Computed values

DFT (r2SCAN) gives Ti5K2Se8 (No. 10) an incompressibility of 55 GPa.